HSE06 hybrid DFT predicts that Pt2FePd5 in I4/mmm (remark: another spin order may be lower) has a total spin moment per formula unit of 6.15 μB.